DFT results

Formula	Space group	Functional	Lowest optical phonon frequency at Γ (imaginary shown as negative) [1/cm]
tetragonal Zn$_4$S$_2$SeTe	P-4m2, #115	PBEsol	51.67